DFT results

At the HSE06+SOC level, hole transport in tetragonal diindium trisulfide shows a thermoelectric power (TEP) at 900 K with doping of 1e+18 per cubic centimetre of 720 μV K⁻¹, a thermoelectric power (TEP) at 900 K with doping of 1e+19 per cubic centimetre of 522 μV K⁻¹, a thermoelectric power (TEP) at 900 K with doping of 1e+20 per cubic centimetre of 324 μV K⁻¹ and a thermoelectric power (TEP) at 900 K with doping of 1e+21 per cubic centimetre of 135 μV K⁻¹.
At the r²SCAN+SOC level, conduction electrons in Al2CaSiO6 (Cc) shows a thermoelectric power (TEP) at 900 K with doping of 1e+18 per cubic centimetre of -534 μV K⁻¹, a thermoelectric power (TEP) at 900 K with doping of 1e+19 per cubic centimetre of -337 μV K⁻¹ and a thermoelectric power (TEP) at 900 K with doping of 1e+20 per cubic centimetre of -156 μV K⁻¹.
According to r²SCAN+SOC, hole transport in In2Ag2GeSe6 (Cc) (remark: The undoped crystal's own electrons and holes change the coefficient by 10 μV/K or more up to 10¹⁹ per cm³ at 900 K, and the second set's often at heavier doping and lower temperature too. Those values, of which some even have their sign reversed, hang on the gap, and on giving electrons and holes the same relaxation time. r2SCAN usually makes a gap too narrow. HSE06 gives these bands a gap of 1.34 eV) has a thermoelectric power (TEP) at 900 K with doping of 1e+18 per cubic centimetre of -58 μV K⁻¹, a thermoelectric power (TEP) at 900 K with doping of 1e+19 per cubic centimetre of 505 μV K⁻¹, a thermoelectric power (TEP) at 900 K with doping of 1e+20 per cubic centimetre of 335 μV K⁻¹ and a thermoelectric power (TEP) at 900 K with doping of 1e+21 per cubic centimetre of 163 μV K⁻¹.
At the r²SCAN+SOC level, holes in Ba4SbPO (I4mm) (remark: The undoped crystal's own electrons and holes change the coefficient by 10 μV/K or more up to 10¹⁸ per cm³ at 900 K, and the second set's often at heavier doping and lower temperature too. Those values hang on the gap, and on giving electrons and holes the same relaxation time. r2SCAN usually makes a gap too narrow. HSE06 gives these bands a gap of 1.07 eV) shows a thermoelectric power (TEP) at 900 K with doping of 1e+18 per cubic centimetre of 465 μV K⁻¹, a thermoelectric power (TEP) at 900 K with doping of 1e+19 per cubic centimetre of 389 μV K⁻¹, a thermoelectric power (TEP) at 900 K with doping of 1e+20 per cubic centimetre of 215 μV K⁻¹ and a thermoelectric power (TEP) at 900 K with doping of 1e+21 per cubic centimetre of 108 μV K⁻¹.
According to HSE06+SOC, holes in Cs2Te2 (Pbam) has a thermoelectric power (TEP) at 900 K with doping of 1e+18 per cubic centimetre of 728 μV K⁻¹, a thermoelectric power (TEP) at 900 K with doping of 1e+19 per cubic centimetre of 530 μV K⁻¹, a thermoelectric power (TEP) at 900 K with doping of 1e+20 per cubic centimetre of 337 μV K⁻¹ and a thermoelectric power (TEP) at 900 K with doping of 1e+21 per cubic centimetre of 168 μV K⁻¹.
According to r²SCAN+SOC, conduction electrons in epsilon-oxovanadium(V) phosphate (Cc) has a thermoelectric power (TEP) at 900 K with doping of 1e+18 per cubic centimetre of -811 μV K⁻¹, a thermoelectric power (TEP) at 900 K with doping of 1e+19 per cubic centimetre of -612 μV K⁻¹, a thermoelectric power (TEP) at 900 K with doping of 1e+20 per cubic centimetre of -414 μV K⁻¹ and a thermoelectric power (TEP) at 900 K with doping of 1e+21 per cubic centimetre of -218 μV K⁻¹.
According to HSE06+SOC, conduction electrons in Al3Mo (C2/m) has a thermoelectric power (TEP) at 900 K with doping of 1e+18 per cubic centimetre of -109 μV K⁻¹, a thermoelectric power (TEP) at 900 K with doping of 1e+19 per cubic centimetre of -117 μV K⁻¹, a thermoelectric power (TEP) at 900 K with doping of 1e+20 per cubic centimetre of -138 μV K⁻¹ and a thermoelectric power (TEP) at 900 K with doping of 1e+21 per cubic centimetre of -95 μV K⁻¹.
At the r²SCAN+SOC level, hole transport in Zn2V3N (P4132) (remark: The undoped crystal's own electrons and holes change the coefficient by 10 μV/K or more up to 10²¹ per cm³ at 300 K, up to 10²¹ at 600 K and up to 10²¹ at 900 K, and the second set's often at heavier doping and lower temperature too. Those values, of which some even have their sign reversed, hang on the overlap, and on giving electrons and holes the same relaxation time. r2SCAN can close a real gap. HSE06 gives these bands no gap) shows a thermoelectric power (TEP) at 900 K with doping of 1e+18 per cubic centimetre of 1 μV K⁻¹, a thermoelectric power (TEP) at 900 K with doping of 1e+19 per cubic centimetre of 1 μV K⁻¹, a thermoelectric power (TEP) at 900 K with doping of 1e+20 per cubic centimetre of 3 μV K⁻¹ and a thermoelectric power (TEP) at 900 K with doping of 1e+21 per cubic centimetre of 20 μV K⁻¹.